Compound, Symmetry, System, lab value, Method, Remark, Result
Ba2SnMo2N4, "P1, triclinic", -, -, r²SCAN, -, theoretical band gap 0.00 eV
ZnHgSe2, P3m1, -, -, SevenNet-l3i5 (machine-learned potential), -, V/N 27.2 A^3/atom
Cs2LiRhF6, "P-3m1, trigonal", under uniaxial strain of -1% in the [11-20] direction, -, DD-r²SCANH, -, theoretical band gap 7.81 eV
cubic scandium nitride, -, -, "density = 4.21 g/cm³ (cubic, theoretical density), cohesive energy = 6.7 eV per atom (rock-salt)", r²SCAN, -, theoretical density 4.30 g/cm^3; crystal binding energy relative to isolated atoms 6.58 eV/atom
apatite-type strontium chlorophosphate, -, -, -, r²SCAN, -, electron DOS mass mde 0.49 mₑ; conduction-band effective DOS at 300 K 8.5e+18 cm⁻³; gap to the next-higher conduction band 0.67 eV; hole effective mass 7.1 mₑ; effective hole mass for density of states calculations 9.9 mₑ; Nv at 300 K 7.9e+20 cm⁻³
Hf2N2S, "P-3m1, trigonal", N vacancy defect, -, r²SCAN with HSE06 band edges, further charges may be stable, "ZPL of the conduction-band-to-defect transition (initial charge state +2) 1.20 eV; lattice relaxation energy for electron capture by the +2 charge state 0.52 eV; avg. phonon energy (e⁻ capture at q = +2) 37 meV; lower bound on the Huang–Rhys factor S for electron capture in charge state +2 14.1; configuration-coordinate crossing-point barrier for electron capture by the +2 charge state 0.23 eV; Eem (radiative e⁻ capture, initial charge +2) 0.68 eV"
Sc2HfS4, "Cmmm, orthorhombic", -, -, r²SCAN, -, Sc 3d electron count per atom (filled states) 1.8; Hf 5d electron count per atom (filled states) 2.9; S 3p electron count per atom (filled states) 4.7; normalized first moment of the occupied S 3p projected density of states about EF -4.85 eV
MgCl2·2H2O, C2/m, -, -, r²SCAN+rVV10, -, electron mass in a direction 38° away from the perpendicular to the b–c plane 0.40 mₑ; electron m* (∥ b) 0.40 mₑ; electron effective mass at 38° from the c axis 0.46 mₑ
CrUO4, Pbcn, at 600 K, -, r²SCAN+U, -, lattice thermal conductivity along the a axis 6.1 W/m·K; lattice thermal conductivity κl in the b direction 3.5 W/m·K; c-axis phonon thermal conductivity kph 5.6 W/m·K
WCrCoIr, "Pmmm, orthorhombic", -, -, r²SCAN, -, "relative change in magnetic moment per unit volumetric strain, (dM/M)/(dV/V) 5.80; bulk modulus −V(∂P/∂V) 217 GPa"
NbCo2Ir, P4/mmm, -, -, r²SCAN, -, V/N 13.0 A^3/atom
GaAl2N3, "P4/nmm, tetragonal", -, -, r²SCAN, without LO-TO splitting, highest optical phonon frequency at Γ 830 cm^-1
Co(0001)/TiO2-ended cubic perovskite-type SrTiO3(001) interface, -, -, -, r²SCAN+rVV10, this method failed a lab check: a work of adhesion's change between two substrates, interfacial work of separation 1.42 J m⁻²; W_adh (upper limit 2 × metal surface energy) 1.42 J m⁻²; equilibrium contact angle 116 degrees
KBiCuCl6, "C2, monoclinic", -, -, r²SCAN+U+rVV10, -, distance to the convex hull 49 meV/atom; theoretical density 3.37 g/cm^3; formation energy per atom including spin-orbit coupling -1.193 eV/atom
Fm-3m Ca(111) on P-3m1 PtSe2(0001), -, -, -, r²SCAN+rVV10, -, interfacial work of separation 1.92 J m⁻²; shortest distance across the interface 2.83 angstrom; contact potential difference (CPD) -1.77 eV
Y4SiSbTe2, "P2/m, monoclinic", -, -, r²SCAN+rVV10, -, "ε″ (interband, 0.5 eV) 1.1; ε″ (interband, 0.75 eV) 0.28; ε″ (interband, 1 eV) 0.33; ε″ (interband, 1.25 eV) 3.3; ε″ (interband, 1.5 eV) 7.7; ε″ (interband, 2 eV) 10"
Be3Al2Si6O18 (beryllium aluminum silicate), "P6/mcc, hexagonal", -, "refractive index = 1.575 (beryl, single crystal, at 589 nm, mean index, emerald variety), size of the birefringence = 0.006 (beryl, aquamarine and emerald)", r²SCAN, "of the electrons alone, at long wavelengths", refractive index (RI) 1.56; birefringence magnitude 0.00164
Ba3Rh2MoO9, "P63/mmc, hexagonal", -, -, r²SCAN shifted to the HSE06 gap, -, n(E ⊥ c) at 589 nm 2.93; refractive index nc at 589 nm 3.07
YAG (Y3Al5O12), Ia-3d, "Cu on Y's site, in the growth that favours it most", -, r²SCAN with HSE06 band edges, -, formation energy at the VBM for charge state 0 2.90 eV; formation energy at the VBM for charge state -1 4.58 eV; formation energy at the VBM for charge state -2 8.65 eV
PtPd2, Cmcm, -, -, PET-OMat-S (machine-learned potential), without LO-TO splitting, highest optical phonon frequency at Γ 207 cm^-1
TiMoMn2, Fm-3m, "j: 1.1, double counting: fixed, bands: r2scan, kelvin: 600", -, "r²SCAN+DMFT at 600 K with J = 1.1 eV and a fixed double counting, paramagnetic", -, "theoretical paramagnetic-phase band gap from dynamical mean-field theory 0.0 eV; DFT+DMFT mass enhancement factor 1.26; DMFT Sommerfeld coefficient Cel/T per formula unit 3.0 mJ/(mol K²); maximum persistent local moment μ_loc (one Cartesian component, paramagnetic DMFT) 0.12 μB; largest equal-time local moment ⟨m_z²⟩^(1/2) from dynamical mean-field theory (DMFT) 1.99 μB"
Na2CdUS4, P2/m, -, -, r²SCAN, -, effective mass of electrons 4.60 mₑ
UB2O6, C2/c, -, -, r²SCAN+rVV10 shifted to the HSE06 gap, -, refractive index n (λ → ∞) 1.76; electronic dielectric constant 3.10; optical constant n at 589 nm 1.78; Δn (long-wavelength limit) 0.102; birefringence value (Δn) at λ = 589 nm 0.099; constringence 44
CaAg2ZnF8, "P-1, triclinic", -, -, r²SCAN, -, elastic modulus c11 72.3 GPa; elastic modulus c12 61.4 GPa; elastic modulus c13 59.0 GPa; elastic modulus c22 77.8 GPa; elastic modulus c23 58.4 GPa; elastic modulus c33 114 GPa
Zr2NbBi, "P4/mmm, tetragonal", -, -, r²SCAN, -, unscreened Drude plasma energy 4.03 eV; lowest bare plasma energy over all polarisations 3.74 eV; lowest volume plasmon energy Ep 12.19 eV; solar absorptance of an opaque sample 44 %; T_lum (film thickness 10 nm) 19 %; spectral width of the hyperbolic regime 0.00 eV
Ca2Ta2O7 (calcium pyrotantalate), "C2/m, monoclinic", temp. 300 K, -, r²SCAN, -, a-axis κph within one 100 nm crystallite 4.1 W/m·K; b-axis κph within one 100 nm crystallite 2.8 W/m·K; intragrain lattice thermal conductivity along c for a grain size of 100 nm 3.2 W/m·K
NaHf2V2Ge2O, "P4/nmm, tetragonal", -, -, "a learned potential, on a structure that the potential relaxed and DFT didn't", -, "V_MLIP (MLIP-relaxed geometry, not DFT-relaxed) 16.21 A^3/atom; ΔEf with both energy and relaxation from an ML potential instead of DFT -1.069 eV/atom; machine-learned force field energy above the hull of competing phases (MLFF-optimised geometry, not optimised by DFT) 130 meV/atom"
Zr2Ni2Zn, Immm, -, -, r²SCAN, -, optical reflectivity R at 450 nm 51 %; optical reflectivity R at 550 nm 52 %; optical reflectivity R at 633 nm 56 %; optical reflectivity R at 650 nm 58 %
HfIrCoAl, "F-43m, cubic", -, -, PET-OMat-S (machine-learned potential), -, lowest zone-center optical phonon frequency (negative if imaginary) 158.1 cm^-1
MnSbS2Cl, "C2/m, monoclinic", -, -, r²SCAN, -, distance to the convex hull 0.0 meV/atom; crystal binding energy relative to isolated atoms 3.47 eV/atom; theoretical density 4.07 g/cm^3; formation energy per atom including spin-orbit coupling -0.870 eV/atom
ScNiGa2, Cmcm, -, -, PBEsol+DMFT at 600 K with a fixed double counting, -, share of the density of states projected onto magnetic ions at the poorer gap edge in dynamical mean-field theory (0 if there is no gap or a wide band sets it) 0.00 %
Y5Pt4, "Pnma, orthorhombic", -, -, r²SCAN, -, density of states at the Fermi energy 0.71 per eV per atom